{"compound": "ScNi₄Au", "space_group": "F4̄3m, #216", "method": "r2SCAN+SOC", "density of states N(E) averaged over approximately EF ± 0.2 eV [states/eV per atom]": 0.943}
{"compound": "RhCu₄Al₅", "space_group": "C2/m, #12", "system": "+1.5% biaxial strain parallel to (010)", "method": "GGA-PBEsol", "density of states N(E) averaged over approximately EF ± 0.2 eV [states/eV per atom]": 0.284, "energy difference ΔE with respect to the unstrained lattice [meV per atom]": 5.029, "mean biaxial stress (tension positive) [GPa]": 3.846}